Compound & Symmetry & Functional & Result \\
\hline
tetragonal LuPO$_4$ & P4/nbm & PET-OMAD-S (machine-learned potential) & cell volume V (Z = 2) 127.5 Å³ \\
In3Ga2Al2As7 & R3m & DFT (LDA) & cell volume V (hexagonal axes) 1039 Å³; number of formula units Z 3; volume per atom 24.74 Å³ \\
trigonal BaSrCu$_2$Zn$_2$ & P$\bar{3}$m1 & DFT-r2SCAN & cell volume V (6 atoms) 149.7 Å³ \\
BaAu2 & P6/mmm & RPBE & cell volume V (Z = 1) 91.53 Å³ \\
rhombohedral Sr$_4$HgPb$_2$ & R$\bar{3}$m & SevenNet-l3i5 (machine-learned potential) & cell volume V (hexagonal axes, 21 atoms) 813.7 Å³ \\
orthorhombic Li$_2$CuH$_3$ & Immm & DFT-r2SCAN & cell volume V 99.72 Å³; number of formula units Z 2 \\
Ru8Cu & I4/mmm & DFT-r2SCAN & cell volume V 241.1 Å³; number of formula units Z 2 \\
orthorhombic Cr2MnC2 & Cmcm & DFT-r2SCAN & cell volume V (20 atoms) 181.8 Å³ \\
monoclinic YVCu$_2$Te$_4$ & P2/m & r2SCAN+D3(BJ)-ATM & cell volume V 208.8 Å³; number of formula units Z 1; volume per atom 26.10 Å³ \\
orthorhombic CdInCrS$_4$ & Imma & DFT-r2SCAN & cell volume V (28 atoms) 596.7 Å³ \\
3C-SiC & F-43m & WC & cell volume V (Z = 4) 84.07 Å³ \\
α-AlF$_3$ & - & PET-OMat-S (machine-learned potential) & cell volume V (hexagonal axes, Z = 6) 277.8 Å³; volume per atom 11.58 Å³ \\
monoclinic In$_4$P$_2$AsSb & Cm & DFT-PBE & cell volume V 473.6 Å³; number of atoms in the cell 16; volume per atom 29.60 Å³ \\
orthorhombic CdHgSe$_2$ & Pmn2$_1$ & DFT-PBE & cell volume V 242.0 Å³; number of formula units Z 2 \\
orthorhombic PbBi$_2$ZrO$_6$ & Pmm2 & DFT-r2SCAN & cell volume V 175.4 Å³; number of atoms in the cell 10 \\
In6AlAs6Sb & R3m & PET-MAD-S 1.6 (machine-learned potential) & cell volume V (hexagonal axes) 1195 Å³; number of atoms in the cell 42 \\